Simulation summary

According to r²SCAN+U, Li2UF5 (Pmmn) has a ΔE_hull of 82 meV per atom and a density ρ of 5.68 g cm⁻³.
According to DFT (r2SCAN), HgZrF5 (P2_1/c, monoclinic) has a ΔE_hull of 2 meV per atom, a cohesive energy of the solid of 4.78 eV atom⁻¹, a density ρ of 6.26 g cm⁻³ and a ΔEf with SOC of -3.270 eV atom⁻¹.
At the DFT (r2SCAN) level, BaHI3O9 (P21/c) shows a ΔE_hull of 0.0 meV per atom, a cohesive energy of the solid of 3.31 eV atom⁻¹, a density ρ of 5.08 g cm⁻³ and a ΔEf with SOC of -0.888 eV atom⁻¹.
According to DFT (r2SCAN), Na2Al2SnO6 (P-31m, trigonal) has a ΔE_hull of 57 meV per atom, a cohesive energy of the solid of 5.19 eV atom⁻¹, a density ρ of 4.19 g cm⁻³ and a ΔEf with SOC of -2.497 eV atom⁻¹.